Within r2SCAN+SOC, hole carriers in ordered W0.25Mo0.75Te0.5Se1.5 (space group P3m1, no. 156) (remark: The undoped crystal's own electrons and holes change the coefficient by 10 μV/K or more up to 10¹⁸ per cm³ at 600 K and up to 10²⁰ at 900 K, and the second set's often at heavier doping and lower temperature too. Those values, of which some even have their sign reversed, hang on the gap, and on giving electrons and holes the same relaxation time. r2SCAN usually makes a gap too narrow. HSE06 gives these bands a gap of 0.83 eV) is found to have an absolute Seebeck coefficient S(T = 300 K) at doping level N = 1e+18 cm⁻³ of 574 μV K⁻¹, an absolute Seebeck coefficient S(T = 300 K) at doping level N = 1e+19 cm⁻³ of 375 μV K⁻¹ and an absolute Seebeck coefficient S(T = 300 K) at doping level N = 1e+20 cm⁻³ of 180 μV K⁻¹.
Within r2SCAN+SOC, electrons in the conduction band of elpasolite InKRb2F6 is found to have an absolute Seebeck coefficient S(T = 300 K) at doping level N = 1e+18 cm⁻³ of -418 μV K⁻¹, an absolute Seebeck coefficient S(T = 300 K) at doping level N = 1e+19 cm⁻³ of -226 μV K⁻¹ and an absolute Seebeck coefficient S(T = 300 K) at doping level N = 1e+20 cm⁻³ of -75 μV K⁻¹.
Electrons in the conduction band of calcium titanium phosphate (CaTi4(PO4)6) (space group R-3, no. 148) was studied in HSE06+SOC (remark: The electrons are so heavy that they may hop rather than move in bands, which the calculation assumes), where its absolute Seebeck coefficient S(T = 300 K) at doping level N = 1e+18 cm⁻³ equals -796 μV K⁻¹, its absolute Seebeck coefficient S(T = 300 K) at doping level N = 1e+19 cm⁻³ equals -597 μV K⁻¹, its absolute Seebeck coefficient S(T = 300 K) at doping level N = 1e+20 cm⁻³ equals -399 μV K⁻¹ and its absolute Seebeck coefficient S(T = 300 K) at doping level N = 1e+21 cm⁻³ equals -197 μV K⁻¹.
Within r2SCAN+SOC, hole carriers in AgGaSe2O8 (space group C2/m, no. 12) (remark: The holes are so heavy that they may hop rather than move in bands, which the calculation assumes) is found to have an absolute Seebeck coefficient S(T = 300 K) at doping level N = 1e+18 cm⁻³ of 771 μV K⁻¹, an absolute Seebeck coefficient S(T = 300 K) at doping level N = 1e+19 cm⁻³ of 572 μV K⁻¹, an absolute Seebeck coefficient S(T = 300 K) at doping level N = 1e+20 cm⁻³ of 374 μV K⁻¹ and an absolute Seebeck coefficient S(T = 300 K) at doping level N = 1e+21 cm⁻³ of 172 μV K⁻¹.